Calculated properties

GFN1-xTB (tight binding) gives InGaN2 (R3m) (+1.2% shear strain between [11-20] and [1-100]) an elastic strain energy of 0.271 meV per atom and a stress in shear of 0.492 GPa.

HSE06+SOC gives beryllium diphosphide (C2/c) a ni at 900 K of 9.1e+15 per cm³.